| crystal | space group | case | functional | volume [Å³ per atom] |
|---|---|---|---|---|
| Cu₂GeS₃ | #44 | -1.2% uniaxial strain along [001] | r²SCAN+rVV10 | 18.0 |
| RuRb₂ClBr₅ | #107 | - | r2SCAN meta-GGA | 31.7 |
| hafnium titanium niobium nitride (HfTi₄NbN₆) | #123 | - | DFT (PBEsol) | 9.9 |
| Ge₂O₃ | #148 | - | r²SCAN+rVV10 | 13.2 |